Compound & Symmetry & Method & Result \\
\hline
orthorhombic SnCdCuO4 & #74 & r2SCAN+U & electrons per atom (filled shells, Sn 5p) 0.9; band centre from the valence band top (filled shells, Sn 5p) -3.98 eV; electrons per atom (filled shells, O 2p) 5.1; band centre from the valence band top (filled shells, O 2p) -2.68 eV \\
tetragonal MgLa5Te8 & #82 & r2SCAN+rVV10 & electrons per atom (filled shells, La 5d) 2.0; electrons per atom (filled shells, La 4f) 0.2; band centre from the Fermi level (filled shells, La 4f) -2.72 eV; electrons per atom (filled shells, Te 5s) 1.7; band centre from the Fermi level (filled shells, Te 5s) -12.09 eV; electrons per atom (filled shells, Te 5p) 4.5 \\
orthorhombic Ag2Na4SbP & #38 & r2SCAN & electrons per atom (filled shells, Ag 4d) 9.8; band centre from the valence band top (filled shells, Ag 4d) -4.41 eV; electrons per atom (filled shells, Sb 5s) 1.7; band centre from the valence band top (filled shells, Sb 5s) -8.62 eV; electrons per atom (filled shells, Sb 5p) 4.5; band centre from the valence band top (filled shells, Sb 5p) -1.41 eV \\
cubic UKCs2Cl6 & #225 & r2SCAN+U & electrons per atom (filled shells, Cs 5p) 6.0; band centre from the valence band top (filled shells, Cs 5p) -9.71 eV; electrons per atom (filled shells, K 3p) 6.0; band centre from the valence band top (filled shells, K 3p) -14.07 eV; electrons per atom (filled shells, U 6d) 1.7; electrons per atom (filled shells, U 5f) 3.3 \\
cubic GaLa3O & #221 & r2SCAN+rVV10 & electrons per atom (filled shells, La 5d) 2.0; band centre from the Fermi level (filled shells, La 5d) -1.87 eV; electrons per atom (filled shells, La 4f) 0.2; band centre from the Fermi level (filled shells, La 4f) -2.33 eV; electrons per atom (filled shells, Ga 4s) 1.2; band centre from the Fermi level (filled shells, Ga 4s) -5.81 eV \\
monoclinic Ag7Se2S2 & #8 & r2SCAN & electrons per atom (filled shells, Ag 4d) 9.8; band centre from the Fermi level (filled shells, Ag 4d) -3.79 eV; electrons per atom (filled shells, Se 4p) 4.8; band centre from the Fermi level (filled shells, Se 4p) -2.88 eV; electrons per atom (filled shells, S 3p) 4.9; band centre from the Fermi level (filled shells, S 3p) -2.91 eV \\
cubic MnCs4Ge3Br12 & #229 & r2SCAN+U+rVV10 & electrons per atom (filled shells, Ge 4p) 1.7; electrons per atom (filled shells, Br 4p) 5.5; band centre from the valence band top (filled shells, Br 4p) -2.66 eV \\
orthorhombic GaRb2BS4 & #70 & r2SCAN+rVV10 & electrons per atom (filled shells, Rb 4p) 6.0; band centre from the valence band top (filled shells, Rb 4p) -10.32 eV; electrons per atom (filled shells, Ga 4s) 0.9; band centre from the valence band top (filled shells, Ga 4s) -7.27 eV; electrons per atom (filled shells, Ga 4p) 1.7; electrons per atom (filled shells, B 2p) 2.3 \\
rhombohedral Pu3PbK3Se8 & #166 & r2SCAN+rVV10 & electrons per atom (filled shells, Pu 5f) 5.1; band centre from the Fermi level (filled shells, Pu 5f) -1.47 eV; electrons per atom (filled shells, Se 4p) 4.6; band centre from the Fermi level (filled shells, Se 4p) -2.19 eV \\
Zr12InAl3 & P4/mmm & r2SCAN & electrons per atom (filled shells, Zr 4d) 3.1; band centre from the Fermi level (filled shells, Zr 4d) -1.51 eV; electrons per atom (filled shells, In 5s) 1.1; band centre from the Fermi level (filled shells, In 5s) -6.34 eV; electrons per atom (filled shells, In 5p) 2.5; band centre from the Fermi level (filled shells, In 5p) -2.35 eV \\
Ba3PaV2O9 & Cm & r2SCAN+U & electrons per atom (filled shells, Ba 5p) 5.9; band centre from the valence band top (filled shells, Ba 5p) -12.27 eV; electrons per atom (filled shells, Pa 6d) 1.7; band centre from the valence band top (filled shells, Pa 6d) -4.49 eV; electrons per atom (filled shells, Pa 5f) 1.6; band centre from the valence band top (filled shells, Pa 5f) -3.44 eV \\
tetragonal InCu2Yb2 & #127 & r2SCAN & electrons per atom (filled shells, Yb 5d) 2.0; band centre from the Fermi level (filled shells, Yb 5d) -2.72 eV; electrons per atom (filled shells, Yb 4f) 13.7; band centre from the Fermi level (filled shells, Yb 4f) -0.34 eV; electrons per atom (filled shells, Cu 3d) 9.7; band centre from the Fermi level (filled shells, Cu 3d) -3.24 eV \\
cubic Y4Si3 & #220 & r2SCAN & electrons per atom (filled shells, Y 4d) 2.0; band centre from the Fermi level (filled shells, Y 4d) -2.36 eV; electrons per atom (filled shells, Si 3p) 3.2; band centre from the Fermi level (filled shells, Si 3p) -2.06 eV \\
orthorhombic Sn3Pd5La2 & #72 & r2SCAN & electrons per atom (filled shells, La 5d) 1.9; band centre from the Fermi level (filled shells, La 5d) -2.41 eV; electrons per atom (filled shells, La 4f) 0.2; band centre from the Fermi level (filled shells, La 4f) -1.93 eV; electrons per atom (filled shells, Pd 4d) 9.3; band centre from the Fermi level (filled shells, Pd 4d) -3.17 eV \\
monoclinic AlGaZrSc & #10 & r2SCAN & electrons per atom (filled shells, Sc 3d) 1.9; band centre from the Fermi level (filled shells, Sc 3d) -1.69 eV; electrons per atom (filled shells, Zr 4d) 3.2; band centre from the Fermi level (filled shells, Zr 4d) -1.83 eV; electrons per atom (filled shells, Ga 4s) 1.1; band centre from the Fermi level (filled shells, Ga 4s) -6.67 eV \\
triclinic V2MgO4 & #1 & r2SCAN+U & electrons per atom (filled shells, V 3d) 3.1; band centre from the valence band top (filled shells, V 3d) -2.59 eV; electrons per atom (filled shells, O 2p) 5.2; band centre from the valence band top (filled shells, O 2p) -4.56 eV \\
orthorhombic Cr13V3 & #38 & r2SCAN & electrons per atom (filled shells, V 3d) 3.9; band centre from the Fermi level (filled shells, V 3d) -1.35 eV; electrons per atom (filled shells, Cr 3d) 5.1; band centre from the Fermi level (filled shells, Cr 3d) -1.91 eV \\
triclinic C30H12F6N2O2S4 & #2 & r2SCAN+rVV10 & electrons per atom (filled shells, N 2p) 3.5; band centre from the valence band top (filled shells, N 2p) -3.83 eV; electrons per atom (filled shells, S 3p) 3.7; band centre from the valence band top (filled shells, S 3p) -3.88 eV; electrons per atom (filled shells, F 2p) 5.1; band centre from the valence band top (filled shells, F 2p) -6.17 eV \\
Zn3In2O6 & P1 & r2SCAN & electrons per atom (filled shells, Zn 3d) 9.9; band centre from the valence band top (filled shells, Zn 3d) -4.33 eV; electrons per atom (filled shells, In 5s) 0.6; band centre from the valence band top (filled shells, In 5s) -4.99 eV; electrons per atom (filled shells, In 5p) 0.7; band centre from the valence band top (filled shells, In 5p) -3.43 eV \\
MgMn3Rh3P4 & P-6m2 & r2SCAN & electrons per atom (filled shells, Mn 3d) 5.7; band centre from the Fermi level (filled shells, Mn 3d) -2.86 eV; electrons per atom (filled shells, Rh 4d) 8.3; band centre from the Fermi level (filled shells, Rh 4d) -3.49 eV; electrons per atom (filled shells, P 3p) 3.8; band centre from the Fermi level (filled shells, P 3p) -4.94 eV \\
cubic SnRhRuY & #216 & r2SCAN & electrons per atom (filled shells, Y 4d) 2.2; band centre from the Fermi level (filled shells, Y 4d) -2.99 eV; electrons per atom (filled shells, Ru 4d) 7.6; band centre from the Fermi level (filled shells, Ru 4d) -2.07 eV; electrons per atom (filled shells, Rh 4d) 8.4; band centre from the Fermi level (filled shells, Rh 4d) -2.82 eV \\
LaNi2Si & P63/mmc & r2SCAN & electrons per atom (filled shells, La 5d) 2.2; band centre from the Fermi level (filled shells, La 5d) -2.47 eV; electrons per atom (filled shells, La 4f) 0.2; band centre from the Fermi level (filled shells, La 4f) -1.80 eV; electrons per atom (filled shells, Ni 3d) 8.9; band centre from the Fermi level (filled shells, Ni 3d) -2.12 eV \\
cubic InLaF6 & #225 & r2SCAN & electrons per atom (filled shells, La 5d) 0.8; band centre from the valence band top (filled shells, La 5d) -1.36 eV; electrons per atom (filled shells, La 4f) 0.2; band centre from the valence band top (filled shells, La 4f) -0.78 eV; electrons per atom (filled shells, In 5s) 0.4; band centre from the valence band top (filled shells, In 5s) -3.60 eV \\
monoclinic Al11PtLa & #12 & r2SCAN & electrons per atom (filled shells, Al 3p) 2.1; band centre from the Fermi level (filled shells, Al 3p) -4.35 eV \\
VP3O9 & P212121 & r2SCAN+U & electrons per atom (filled shells, V 3d) 3.0; band centre from the valence band top (filled shells, V 3d) -2.19 eV; electrons per atom (filled shells, P 3p) 1.0; band centre from the valence band top (filled shells, P 3p) -7.10 eV; electrons per atom (filled shells, O 2p) 4.9; band centre from the valence band top (filled shells, O 2p) -4.62 eV \\
cubic Mn4MoHf & #216 & r2SCAN & electrons per atom (filled shells, Hf 5d) 3.2; band centre from the Fermi level (filled shells, Hf 5d) -2.10 eV; electrons per atom (filled shells, Mo 4d) 5.5; band centre from the Fermi level (filled shells, Mo 4d) -1.69 eV; electrons per atom (filled shells, Mn 3d) 5.7; band centre from the Fermi level (filled shells, Mn 3d) -2.90 eV \\
monoclinic U2PaK2Se6 & #12 & r2SCAN+rVV10 & electrons per atom (filled shells, U 5f) 3.1; band centre from the valence band top (filled shells, U 5f) -0.45 eV; electrons per atom (filled shells, Se 4p) 4.6; band centre from the valence band top (filled shells, Se 4p) -3.23 eV \\
monoclinic CrY2Tl3Se6 & #12 & r2SCAN+rVV10 & electrons per atom (filled shells, Tl 6s) 1.9; band centre from the valence band top (filled shells, Tl 6s) -5.22 eV; electrons per atom (filled shells, Tl 6p) 1.0; electrons per atom (filled shells, Y 4d) 1.8; electrons per atom (filled shells, Cr 3d) 4.7; band centre from the valence band top (filled shells, Cr 3d) -2.70 eV \\
orthorhombic Ni4GeP & #62 & r2SCAN & electrons per atom (filled shells, Ni 3d) 8.9; band centre from the Fermi level (filled shells, Ni 3d) -2.68 eV; electrons per atom (filled shells, Ge 4s) 1.5; band centre from the Fermi level (filled shells, Ge 4s) -10.17 eV; electrons per atom (filled shells, Ge 4p) 3.2; band centre from the Fermi level (filled shells, Ge 4p) -4.74 eV \\
rhombohedral WTl6Cl12 & #148 & r2SCAN+rVV10 & electrons per atom (filled shells, Tl 6s) 1.9; band centre from the valence band top (filled shells, Tl 6s) -3.29 eV; electrons per atom (filled shells, Tl 6p) 0.9; electrons per atom (filled shells, W 5d) 4.3; electrons per atom (filled shells, Cl 3p) 5.3; band centre from the valence band top (filled shells, Cl 3p) -2.71 eV \\
tetragonal VNbO4 & #88 & r2SCAN+U & electrons per atom (filled shells, Nb 4d) 2.5; band centre from the valence band top (filled shells, Nb 4d) -5.60 eV; electrons per atom (filled shells, V 3d) 3.1; band centre from the valence band top (filled shells, V 3d) -2.37 eV; electrons per atom (filled shells, O 2p) 4.9; band centre from the valence band top (filled shells, O 2p) -4.37 eV \\
tetragonal Ga7NiCa2 & #115 & r2SCAN & electrons per atom (filled shells, Ni 3d) 8.9; band centre from the Fermi level (filled shells, Ni 3d) -1.50 eV; electrons per atom (filled shells, Ga 4s) 1.1; band centre from the Fermi level (filled shells, Ga 4s) -6.89 eV; electrons per atom (filled shells, Ga 4p) 2.4; band centre from the Fermi level (filled shells, Ga 4p) -3.49 eV \\